Calculated properties

MoCrIr2 (Pmm2) by r²SCAN → unit-cell volume 56.80 Å³, number of formula units Z 1, volume per atom 14.20 Å³